Cs2HfWB2O9 (Pna2_1, no. 33); r²SCAN, of the electrons alone, at long wavelengths; birefringence: 0.018; refractive index: 1.640
MgS2O7 (P-1, no. 2); HSE06, of the electrons alone, at long wavelengths; birefringence: 0.035; refractive index: 1.469
Rb2HgSnTe4 (I-42m); HSEsol, of the electrons alone, at long wavelengths; birefringence: 0.512; refractive index: 2.639
K2CdSnTeSeS2 (P1); r²SCANh, of the electrons alone, at long wavelengths; birefringence: 0.346; refractive index: 2.211
BaWO3F2 (Ama2, no. 40); HSE06, of the electrons alone, at long wavelengths; birefringence: 0.241; refractive index: 1.693
bismuth indium oxide BiInO3 (Pna2_1, no. 33); r²SCANh, of the electrons alone, at long wavelengths; birefringence: 0.093; refractive index: 2.260